When ordered Mg0.5Zn0.5O (No. 31) ((001) biaxial strain, ε = +0.8%) is calculated with PBE, the static permittivity is 8.
When LiCu2NbS4 (No. 111) is calculated with r2SCAN+rVV10, the static permittivity is 8.
We ran r2SCAN+rVV10 on Y2Br3 (No. 12) and found that its static permittivity is 10.
When Rb2LiLaF6 (No. 225) is calculated with r²SCAN, the static permittivity is 11.